Computed values

| crystal | symmetry | functional | result |
|---|---|---|---|
| monoclinic cesium sodium molybdenum oxide (CsNaMoO₄) | Pc | r2SCANh | ΔE_f -2.21 eV/atom |
| VRe3Ru2 | P-62m | r²SCAN | magnetic moment 0.19 μ_B/atom |